When MnVF4 [P2_1/c] is calculated with r2SCAN+U, the linear pressure coefficient of Eg is 4.4 meV/GPa, the calculated band-gap deformation potential dE_g/d ln V is -0.43 eV, the calculated direct band gap deformation potential ∂Eg,dir/∂ln V is -0.58 eV, the normalized volume derivative of the magnetic moment, (V/M)(dM/dV) is 0.07 and the bulk modulus of elasticity is 98.0 GPa.